Computed values

| crystal | space group | method | result |
|---|---|---|---|
| tetragonal AlZnLa$_2$ | No. 123 | DFT-r2SCAN | magnitude of the Zn quadrupole coupling constant 1.89 MHz; max. NQR freq. (Zn) 0.568 MHz; V$_{zz}$ at the Al nucleus -1.21 ×10²¹ V/m²; η$_Q$(Al) 0.00; magnitude of the Al quadrupole coupling constant 4.30 MHz; max. NQR freq. (Al) 1.29 MHz |
| tetragonal RhNi$_4$Co$_4$ | No. 139 | DFT-r2SCAN | magnitude of the Ni quadrupole coupling constant 4.04 MHz; max. NQR freq. (Ni) 2.08 MHz; V$_{zz}$ at the Rh nucleus 1.38 ×10²¹ V/m²; η$_Q$(Rh) 0.00 |
| rhombohedral Fe$_3$NiLi$_3$O$_8$ | No. 166 | r²SCAN+U | magnitude of the Ni quadrupole coupling constant 5.86 MHz; max. NQR freq. (Ni) 2.93 MHz; V$_{zz}$ at the Fe nucleus 4.17 ×10²¹ V/m²; η$_Q$(Fe) 0.02 |
| orthorhombic BiInZr$_6$ | No. 38 | DFT-r2SCAN | magnitude of the Bi quadrupole coupling constant 87.9 MHz; max. NQR freq. (Bi) 14.0 MHz |
| monoclinic Ru$_2$La$_2$Ca$_3$ | No. 12 | DFT-r2SCAN | magnitude of the Ru quadrupole coupling constant 80.5 MHz; max. NQR freq. (Ru) 22.4 MHz |
| orthorhombic MnYbGe | No. 62 | DFT-r2SCAN | magnitude of the Ge quadrupole coupling constant 19.2 MHz; max. NQR freq. (Ge) 3.18 MHz |
| monoclinic BaNa$_2$Cs$_2$F$_7$ | No. 12 | DFT-r2SCAN | magnitude of the Na quadrupole coupling constant 1.74 MHz; max. NQR freq. (Na) 0.942 MHz; V$_{zz}$ at the Ba nucleus 9.21 ×10²¹ V/m²; η$_Q$(Ba) 0.27; magnitude of the Ba quadrupole coupling constant 52.5 MHz; max. NQR freq. (Ba) 26.6 MHz |
| orthorhombic NaBF$_4$ | - | DFT-r2SCAN | magnitude of the B quadrupole coupling constant 0.043 MHz; max. NQR freq. (B) 0.023 MHz |
| scheelite-type KIO$_4$ | - | DFT-r2SCAN | magnitude of the I quadrupole coupling constant 10.6 MHz; max. NQR freq. (I) 3.17 MHz; V$_{zz}$ at the O nucleus 18.7 ×10²¹ V/m²; η$_Q$(O) 0.04; magnitude of the O quadrupole coupling constant 11.6 MHz; max. NQR freq. (O) 3.47 MHz |
| monoclinic InCuPd$_4$ | No. 12 | DFT-r2SCAN | magnitude of the In quadrupole coupling constant 64.2 MHz; max. NQR freq. (In) 10.4 MHz |
| rhombohedral Co$_9$MgSc$_2$ | No. 166 | DFT-r2SCAN | magnitude of the Mg quadrupole coupling constant 5.68 MHz; max. NQR freq. (Mg) 1.70 MHz |
| Bi2InNbO7 | Imma | DFT-r2SCAN | magnitude of the Nb quadrupole coupling constant 63.8 MHz; max. NQR freq. (Nb) 10.6 MHz |